DFT results

tetragonal AlTiN [I4̄m2] / DFT (r2SCAN) / volume of the conventional unit cell 141.7 Å³ / number of atoms in the cell 12
orthorhombic B₃N₂P [Imm2] / DFT-PBEsol / volume of the conventional unit cell 91.71 Å³ / number of atoms in the cell 12 / volume per atom 7.643 Å³